Computed values

Formula & Symmetry & Theory & Result \\
\hline
Ba$_{3}$Ru$_{2}$P$_{4}$ & Fdd2 & DFT (r2SCAN) & volume of the unit cell (Z = 8) 1916 Å³; volume per atom 26.61 Å³ \\
YCrGeO$_{5}$ & Pbam & r²SCAN+U & volume of the unit cell (32 atoms) 353.0 Å³ \\